Simulation summary

We ran r2SCAN on Y₅CN₄ [I4/mmm] and found that its root-mean-square band velocity at E_F is 3.84 10⁵ m/s, its intraband plasma frequency for a-axis polarisation is 2.85 eV, its plasma energy along the b direction is 2.85 eV and its ω_p,c is 1.87 eV.
When La4C5Cl2 [C2/m] is calculated with r2SCAN, the root-mean-square band velocity at E_F is 3.99 10⁵ m/s, the intraband plasma frequency for a-axis polarisation is 2.57 eV, the plasma energy along the b direction is 2.89 eV and the ω_p,c is 2.61 eV.